Simulation summary

Hf2ZrW2N5 (Imm2)
functional: LDA
unit-cell volume: 214.0 Å³
number of atoms in the cell: 20

RbKF2 (R-3m, rhombohedral)
functional: LDA
unit cell volume (hexagonal axes): 224.7 Å³
number of atoms in the cell: 12